Computed values

hcp hafnium (P63/mmc, hexagonal); BLYP; cell volume (2 atoms): 46.22 Å³
CaAu2O4 (I41/a); PW91; unit cell volume (28 atoms): 373.6 Å³
monoclinic PtPd7Mo4 (C2, monoclinic); GGA-PBEsol; cell volume V (24 atoms): 350.0 Å³; volume per atom: 14.58 Å³
Tl (Fm-3m); PET-OMAD-S (machine-learned potential); cell volume V: 113.9 Å³; number of atoms in the cell: 4
orthorhombic Sn2Fe8B3 (Pmmn, orthorhombic); r²SCAN; unit cell volume (Z = 2): 301.9 Å³; volume per atom: 11.61 Å³
cubic niobium monocarbide; GGA-PBEsol; volume of the unit cell: 88.00 Å³; number of atoms in the cell: 8
monoclinic HgAg2SiTeS3 (Cm, monoclinic); r2SCAN+rVV10; unit-cell volume: 379.8 Å³; number of atoms in the cell: 16
cubic ordered GaSb0.25As0.75 (P-43m, cubic); PET-MAD-S 1.6 (machine-learned potential); unit cell volume: 194.3 Å³; number of atoms in the cell: 8
monoclinic Sn3Ti4Hf2C3 (C2/c, monoclinic); r²SCAN; volume of the unit cell (Z = 4): 755.0 Å³
orthorhombic PdZrSi (Pnma, orthorhombic); r²SCAN; volume of the unit cell (Z = 4): 196.9 Å³
rhombohedral Mg2BaLi2Si2 (R-3m, rhombohedral); rev-vdW-DF2; volume of the unit cell (hexagonal axes, 21 atoms): 466.4 Å³
orthorhombic MnCuAsO4 (Cmcm, orthorhombic); r2SCAN+U; volume of the unit cell (28 atoms): 327.9 Å³; volume per atom: 11.71 Å³
rhombohedral RhRu3LaAs12 (R-3, rhombohedral); r²SCAN; unit cell volume (hexagonal axes, Z = 3): 936.9 Å³
ZnAlGaSe3Te (P1); r²SCAN; volume of the unit cell (7 atoms): 181.5 Å³; volume per atom: 25.93 Å³
monoclinic W2Ba2N5 (P21/c, monoclinic); r²SCAN; unit cell volume (Z = 2): 334.1 Å³
orthorhombic AlSc6YN8 (Cmmm, orthorhombic); GGA-PBEsol; unit cell volume (32 atoms): 358.8 Å³
Nb (niobium); r²SCAN; conventional cell volume (2 atoms): 36.58 Å³; volume per atom: 18.29 Å³
tetragonal VAgBaKSe4 (I-4, tetragonal); PET-OMat-S (machine-learned potential); cell volume: 480.4 Å³; number of formula units Z: 2
tetragonal Sn2AuPdAg2 (P4/nmm, tetragonal); r²SCAN; unit cell volume: 233.3 Å³; number of formula units Z: 2
tetragonal Ga3Al3Ni4V2 (I4/mmm, tetragonal); SG4; unit-cell volume: 298.9 Å³; number of formula units Z: 2
rhombohedral ordered MgS0.8Te0.2 (R3m, rhombohedral); GGA-PBEsol; cell volume (hexagonal axes, 30 atoms): 732.5 Å³
cubic AlCuNiTi (F-43m, cubic); EAM (force field); cell volume (Z = 4): 226.6 Å³
orthorhombic HfTiGe2Si2 (F222, orthorhombic); GGA-PBEsol; cell volume V: 375.2 Å³; number of atoms in the cell: 24
trigonal GeSi5 (P-3m1, trigonal); GGA-PBEsol; conventional cell volume: 245.1 Å³; number of atoms in the cell: 12; volume per atom: 20.43 Å³